half-Heusler yttrium platinum antimonide (YPtSb) | DFT-PBEsol | mean linear thermal expansion coefficient at 300 K 9.501 10⁻⁶/K | mean Grüneisen parameter at 300 K 1.832 | heat capacity at constant pressure at 300 K 73.20 J/(mol K) | entropy at 298.15 K 115.32 J/(mol K)
BaLaZn₂ (space group P4/mmm, #123) | DFT-r2SCAN | energy above hull 50 meV/atom | cohesive energy 2.48 eV/atom | states at Fermi level 0.61 per eV per atom | unenhanced Sommerfeld coefficient 5.80 mJ/(mol K²) | density 5.65 g/cm³
Ba₂SiO₂S₂ (space group P2₁/m, #11) | DFT-r2SCAN | isochoric heat capacity (50 K) 45.5 J/(mol K) | isochoric heat capacity (100 K) 88.2 J/(mol K) | isochoric heat capacity (200 K) 127.4 J/(mol K) | isochoric heat capacity (298 K) 144.9 J/(mol K) | isochoric heat capacity (600 K) 164.5 J/(mol K) | isochoric heat capacity (1000 K) 170.8 J/(mol K)
LaAuAl₃ (space group I4mm, #107), element: Au | r²SCAN, harmonic | ratio of the lowest phonon gap's upper edge to its lower (1 if there is no gap) by r2SCAN 1.31 | zero-point energy by r2SCAN 35.6 meV per atom | vibrational entropy at 298 K by r2SCAN 159.0 J/(mol K) | mean frequency of Au's vibrations by r2SCAN 93 cm⁻¹ | mean force constant of Au by r2SCAN 135 N/m | root-mean-square displacement of Au along one axis at 0 K by r2SCAN 0.0331 Å
Mo-N-Ti glass (33 at.% N and 9 at.% Ti, balance Mo) | DFT-r2SCAN (remark: a learned potential made the glass; some cells are partly ordered) | states at Fermi level 0.51 per eV per atom | bare Sommerfeld coefficient 1.4 ×10⁻⁴ k_B/K per atom
BaAmVO₄ (space group I4mm, #107) | r²SCAN+U | energy above hull 55 meV/atom | states at Fermi level 0.63 per eV per atom | unenhanced Sommerfeld coefficient 10.50 mJ/(mol K²) | density 8.46 g/cm³ | formation energy with spin-orbit coupling -2.936 eV/atom
LaBi3 (space group Cmcm) | r²SCAN+rVV10 | energy above hull 75 meV/atom | cohesive energy 3.56 eV/atom | states at Fermi level 0.54 per eV per atom | unenhanced Sommerfeld coefficient 5.08 mJ/(mol K²) | density 9.81 g/cm³ | formation energy with spin-orbit coupling -0.599 eV/atom
Y₆CP₂Te₃ (space group C2/m, #12) | DFT-r2SCAN | energy above hull 11 meV/atom | cohesive energy 5.39 eV/atom | states at Fermi level 0.33 per eV per atom | unenhanced Sommerfeld coefficient 9.4 mJ/(mol K²) | density 5.53 g/cm³ | formation energy with spin-orbit coupling -1.561 eV/atom
FeIr₄Ga₃ (space group P4/mmm, #123) | DFT-r2SCAN | energy above hull 6 meV/atom | cohesive energy 5.60 eV/atom | states at Fermi level 0.48 per eV per atom | unenhanced Sommerfeld coefficient 9.04 mJ/(mol K²) | density 15.61 g/cm³ | formation energy with spin-orbit coupling -0.368 eV/atom
Ca2AuSn2 (space group C2/m) | DFT-r2SCAN | energy above hull 6 meV/atom | cohesive energy 3.60 eV/atom | states at Fermi level 0.29 per eV per atom | unenhanced Sommerfeld coefficient 3.35 mJ/(mol K²) | density 6.45 g/cm³ | formation energy with spin-orbit coupling -0.785 eV/atom
Rh2PtIn3 (space group P-3m1) | DFT-r2SCAN | energy above hull 71 meV/atom | cohesive energy 4.44 eV/atom | states at Fermi level 0.50 per eV per atom | unenhanced Sommerfeld coefficient 7.02 mJ/(mol K²) | density 12.23 g/cm³ | formation energy with spin-orbit coupling -0.467 eV/atom
Sc₃NiIr₂ (space group Cmmm, #65) | DFT-r2SCAN | energy above hull 16 meV/atom | cohesive energy 6.07 eV/atom | states at Fermi level 0.42 per eV per atom | unenhanced Sommerfeld coefficient 6.00 mJ/(mol K²) | density 9.80 g/cm³ | formation energy with spin-orbit coupling -0.895 eV/atom
magnesium monosulfide (MgS) (space group P6₃mc, #186), started as P63mc | DFT-PBEsol | entropy at 298.15 K 52.02 J/(mol K); vs expt.: MgS (cubic, Fm-3m): standard entropy 50.3 J/(mol K) (298 K)
Y₂MgGa₂ (space group P4/mbm, #127) | DFT-r2SCAN | energy above hull 18 meV/atom | cohesive energy 3.76 eV/atom | states at Fermi level 0.58 per eV per atom | unenhanced Sommerfeld coefficient 6.85 mJ/(mol K²) | density 4.86 g/cm³
SrMg₃Al₈ (space group P3m1, #156) | DFT-r2SCAN | energy above hull 58 meV/atom | cohesive energy 3.03 eV/atom | states at Fermi level 0.41 per eV per atom | unenhanced Sommerfeld coefficient 11.6 mJ/(mol K²) | density 2.64 g/cm³
Sc₂Ti₂CBi₂ (001) surface (space group I4/mmm, #139), 22.3 Å film | PBEsol+DMFT | electronic heat capacity coefficient γ 11.403 mJ/(mol K²)
ZrTiTe (space group Pnma, #62) | DFT-r2SCAN | energy above hull 0.0 meV/atom | cohesive energy 4.91 eV/atom | states at Fermi level 0.42 per eV per atom | unenhanced Sommerfeld coefficient 2.97 mJ/(mol K²) | density 7.28 g/cm³ | formation energy with spin-orbit coupling -0.687 eV/atom
NbCo₄Au (space group F-43m, #216) | DFT-r2SCAN | energy above hull 22 meV/atom | cohesive energy 4.83 eV/atom | states at Fermi level 0.97 per eV per atom | unenhanced Sommerfeld coefficient 13.74 mJ/(mol K²) | density 11.31 g/cm³ | formation energy with spin-orbit coupling -0.054 eV/atom
tungsten aluminium boride (WAlB) (space group Cmcm, #63) | DFT-r2SCAN | isochoric heat capacity (50 K) 6.9 J/(mol K) | isochoric heat capacity (100 K) 22.8 J/(mol K) | isochoric heat capacity (200 K) 45.3 J/(mol K) | isochoric heat capacity (298 K) 57.3 J/(mol K) | isochoric heat capacity (600 K) 69.6 J/(mol K) | isochoric heat capacity (1000 K) 72.9 J/(mol K)
amorphous Ge42As7Te29Se22 | r²SCAN+rVV10 (remark: a learned potential made the glass) | vibrational entropy at 300 K 5.16 k_B per atom | zero-point energy 23.9 meV/atom
HfTaCu (space group P4/nmm, #129) | DFT-r2SCAN | energy above hull 52 meV/atom | cohesive energy 6.14 eV/atom | states at Fermi level 0.78 per eV per atom | unenhanced Sommerfeld coefficient 5.55 mJ/(mol K²) | density 13.66 g/cm³ | formation energy with spin-orbit coupling -0.070 eV/atom
HfTiCN (space group P-6m2, #187) | PBEsol+DMFT | electronic heat capacity coefficient γ 3.292 mJ/(mol K²)
FeCo₄Ni₂ (space group R3m, #160), -1.5% biaxial strain in the (0001) plane | PBEsol+DMFT | electronic heat capacity coefficient γ 89.81 mJ/(mol K²)
V2GaC (space group P63/mmc) | DFT-r2SCAN | heat capacity at constant pressure at 300 K 80.8 J/(mol K) | specific heat at 300 K 0.439 J/(g K) | electrons part of heat capacity 1.6 J/(mol K)